We ran r2SCAN on ordered In₀.₈Ga₀.₂ (space group P1̄, #2) and found that its C24 is -4.3 GPa, its C25 is -1.7 GPa, its C26 is 1.8 GPa, its C34 is -2.4 GPa, its C35 is 0.9 GPa and its C36 is -1.6 GPa.
When AgMn(PO₄)₂ (space group C2/m, #12) is calculated with r2SCAN+U (remark: elastically unstable), the C46 is 55.2 GPa.
We ran r2SCAN on Sc6SbAs2P3 (space group C2/m) and found that its C46 is -9.0 GPa.
When ZrAs2O7 (space group P21/c) is calculated with r2SCAN, the C11 is 60.2 GPa, the C12 is 15.6 GPa, the C13 is -26.4 GPa, the C22 is 47.2 GPa, the C23 is 7.2 GPa and the C33 is 59.5 GPa.
We ran r2SCAN on Ba₂Au₆GeSi (space group C2/m, #12) and found that its C46 is -11.6 GPa.
When V₆FeSi (space group Pm3̄, #200) is calculated with r2SCAN, the C11 is 359 GPa, the C12 is 109 GPa and the C44 is 89.4 GPa.
We ran r2SCAN on Sc5Co2AgIn2 (space group P4/mbm) and found that its C11 is 106 GPa, its C12 is 68.2 GPa, its C13 is 66.1 GPa, its C33 is 135 GPa, its C44 is 48.0 GPa and its C66 is 31.6 GPa.
When Sr₄GaON₃ (space group Pbca, #61) is calculated with r2SCAN, the C44 is 49.0 GPa, the C55 is 62.0 GPa and the C66 is 26.5 GPa.
We ran r2SCAN on Ca₈RhIn₂ (space group C2/m, #12) and found that its C11 is 41.1 GPa, its C12 is 18.0 GPa, its C13 is 22.2 GPa, its C22 is 55.7 GPa, its C23 is 20.7 GPa and its C33 is 45.3 GPa.
When BaIrPd2In4 (space group R-3m) is calculated with r2SCAN, the C11 is 144 GPa, the C12 is 63.5 GPa, the C13 is 38.3 GPa, the C33 is 83.1 GPa, the C44 is 31.3 GPa and the C14 is -20.8 GPa.
When Y4CSe3 (space group I4/mmm) is calculated with r2SCAN, the C11 is 213 GPa, the C12 is 26.5 GPa, the C13 is 29.7 GPa, the C33 is 176 GPa, the C44 is 40.4 GPa and the C66 is 44.2 GPa.
When YbPtIn4 (space group Cmcm) is calculated with r2SCAN, the C44 is 28.1 GPa, the C55 is 45.7 GPa and the C66 is 24.1 GPa.
When LaCoIr2Al4 (space group R-3m) is calculated with r2SCAN, the C11 is 262 GPa, the C12 is 92.1 GPa, the C13 is 63.2 GPa, the C33 is 170 GPa, the C44 is 67.6 GPa and the C14 is -26.4 GPa.
We ran r2SCAN+rVV10 on Sr2CaN (space group Immm) and found that its C44 is 22.2 GPa, its C55 is 5.2 GPa and its C66 is 29.4 GPa.
When C10H16O10Zn (space group P-1) is calculated with r2SCAN+rVV10, the C24 is -2.2 GPa, the C25 is 0.3 GPa, the C26 is 8.8 GPa, the C34 is -1.0 GPa, the C35 is 23.1 GPa and the C36 is 2.8 GPa.
When Sc₃PtSi₃ (space group Pnma, #62) is calculated with r2SCAN, the C44 is 86.1 GPa, the C55 is 88.8 GPa and the C66 is 86.2 GPa.
When SrGe(PO4)2 (space group C2/c) is calculated with r2SCAN, the C11 is 105 GPa, the C12 is 56.8 GPa, the C13 is 28.5 GPa, the C22 is 265 GPa, the C23 is 82.0 GPa and the C33 is 172 GPa.
We ran r2SCAN on sodium thioarsenite (space group P2₁3, #198) and found that its C11 is 42.0 GPa, its C12 is 16.8 GPa and its C44 is 15.1 GPa.
We ran r2SCAN on Hf2CrPd (space group P4/mmm) and found that its C11 is 210 GPa, its C12 is 117 GPa, its C13 is 110 GPa, its C33 is 136 GPa, its C44 is 71.2 GPa and its C66 is 59.6 GPa.
We ran r2SCAN on CaLaZn₁₀ (space group Pmmm, #47) and found that its C44 is 32.5 GPa, its C55 is 54.4 GPa and its C66 is 57.2 GPa.
We ran r2SCAN+U on CuNi₂(PO₄)₂ (space group P1̄, #2) and found that its C24 is 2.4 GPa, its C25 is 8.0 GPa, its C26 is -5.3 GPa, its C34 is 29.6 GPa, its C35 is 20.0 GPa and its C36 is -3.1 GPa.
When Ni₄Ag₂Si₇ (space group C2/m, #12) is calculated with r2SCAN, the C44 is 84.9 GPa, the C55 is 76.6 GPa, the C66 is 52.7 GPa, the C15 is -10.9 GPa, the C25 is -21.4 GPa and the C35 is 18.1 GPa.
When HgGaCl4 (space group P-1) is calculated with r2SCAN+rVV10, the C44 is 6.9 GPa, the C55 is 7.5 GPa, the C66 is 8.2 GPa, the C14 is -0.7 GPa, the C15 is 1.3 GPa and the C16 is 0.9 GPa.
We ran r2SCAN on NaAgS₂O₃·H₂O (space group Pc, #7) and found that its C46 is -0.2 GPa.